Computed values

* Hg<sub>4</sub>SSe<sub>2</sub>Te (R3m): GGA-PBEsol (remark: without LO-TO splitting) highest zone-center phonon frequency 240 cm⁻¹
* LaYP<sub>2</sub> (R-3m): MACE-MPA-0 (machine-learned potential) (remark: without LO-TO splitting) highest zone-center phonon frequency 284 cm⁻¹
* Be<sub>3</sub>Zn<sub>3</sub>SeTe<sub>5</sub> (P3m1): r2SCAN meta-GGA (remark: without LO-TO splitting) highest zone-center phonon frequency 509 cm⁻¹
* Sn<sub>5</sub>SSe<sub>3</sub>Te (R3m), under uniaxial strain of -0.75% in the [0001] direction: GGA-PBEsol (remark: without LO-TO splitting) highest zone-center phonon frequency 200 cm⁻¹
* Sr<sub>2</sub>ScAg<sub>3</sub> (P4/mmm): GGA-PBEsol (remark: without LO-TO splitting) highest zone-center phonon frequency 165 cm⁻¹
* BaPd<sub>2</sub>F<sub>11</sub> (I4/mcm): r2SCAN meta-GGA (remark: has imaginary modes; without LO-TO splitting) highest zone-center phonon frequency 673 cm⁻¹
* VCoGa<sub>2</sub> (P4/mmm): GGA-PBEsol (remark: without LO-TO splitting) highest zone-center phonon frequency 284 cm⁻¹
* K4Na2SbAs (P-6m2): r2SCAN+rVV10 (remark: without LO-TO splitting) highest zone-center phonon frequency 176 cm⁻¹